## Cd2SSe (R-3m)
GGA-PBEsol results
cell volume (hexagonal axes): 252.5 Å³
number of formula units Z: 3